crystal; space group; method; result
orthorhombic TaTe₃Se; Ama2, No. 40; PBEsol; "unit cell volume (20 atoms) 540.1 Å³; volume per atom 27.00 Å³"
hexagonal CaO (burnt lime); P6₃/mmc, No. 194; PBEsol; unit cell volume (Z = 2) 53.99 Å³